Task: estimate the LDA result for ordered Hf<sub>0.5</sub>Zr<sub>0.5</sub>N (space group P-6m2, #187).
Answer: unit cell volume 45.56 Å³ and number of atoms in the cell 4

Q: What does HSE06 give for CrW<sub>3</sub>C<sub>2</sub>N<sub>2</sub> (space group P3m1, #156)?
A: The volume of the conventional unit cell (8 atoms) is 76.71 Å³.

Task: estimate the vdW-DF result for Ta2S5 (space group Cmmm).
Answer: volume of the unit cell (14 atoms) 361.3 Å³

Task: estimate the LDA result for HfTe<sub>2</sub> (hafnium telluride) (space group P-3m1, #164).
Answer: volume of the unit cell (Z = 1) 84.07 Å³

Q: What does PBE give for CsSnClI<sub>2</sub> (space group P4/mmm, #123)?
A: The cell volume V is 225.0 Å³ and the number of atoms in the cell is 5.

Q: What does PET-OMAD-S (machine-learned potential) give for Ag5PdSn2 (space group I4/mmm)?
A: The unit cell volume (Z = 2) is 282.5 Å³.

Task: estimate the LDA result for ordered Ge<sub>0.5</sub>Si<sub>0.5</sub>O<sub>2</sub> (space group Cmmm, #65).
Answer: cell volume V (12 atoms) 101.9 Å³

Task: estimate the PBEsol result for TiVGe<sub>2</sub>Si<sub>2</sub> (space group F222, #22).
Answer: unit cell volume (24 atoms) 334.9 Å³

Q: What does r²SCAN+rVV10 give for NiPdO<sub>4</sub> (nickel palladium oxide) (space group P2/c, #13)?
A: The unit cell volume (12 atoms) is 125.3 Å³ and the volume per atom is 10.44 Å³.

Task: estimate the r²SCAN result for BaCa<sub>2</sub>F<sub>8</sub> (barium calcium fluoride) (space group C2/m, #12).
Answer: unit cell volume 324.1 Å³ and number of atoms in the cell 22

Task: estimate the PBE result for Ho3Ni2Al9 (space group Immm).
Answer: cell volume (28 atoms) 503.2 Å³ and volume per atom 17.97 Å³

Task: estimate the r²SCAN result for Hf<sub>2</sub>C (hafnium carbide) (space group P-3m1, #164).
Answer: unit-cell volume (Z = 1) 49.38 Å³ and volume per atom 16.46 Å³

Q: What does r²SCAN give for LuIrBe (space group P63/mmc)?
A: The unit cell volume (Z = 4) is 199.1 Å³ and the volume per atom is 16.59 Å³.

Q: What does r²SCAN give for Rh2O3(II)-type In<sub>2</sub>O<sub>3</sub>?
A: The volume of the unit cell (20 atoms) is 246.8 Å³.

Q: What does r²SCAN give for Ca2RhGeO6 (space group P21/c)?
A: The unit cell volume is 217.6 Å³ and the number of formula units Z is 2.

Task: estimate the r²SCAN+D3(BJ) result for Mg<sub>2</sub>SeTe (space group R-3m, #166).
Answer: cell volume (hexagonal axes) 274.4 Å³ and number of formula units Z 3